First-principles data

ordered MgSn0.5Si0.5As2 (I-4, tetragonal) | AMSET without the carriers' screening of phonons (r2SCAN's bands fitted to HSE06's, with spin-orbit coupling) | Seebeck coefficient calculated with AMSET at 900 K and an electron concentration of 10¹⁹ cm⁻³ -350 μV K⁻¹ | intrinsic electron–polar-phonon scattering rate at 900 K 63.9 per ps | Fröhlich scattering fraction for electrons in the impurity-free crystal at 900 K 89 % | electron conductivity σ_n at 900 K (10¹⁹ electrons/cm³, AMSET) 84 S/cm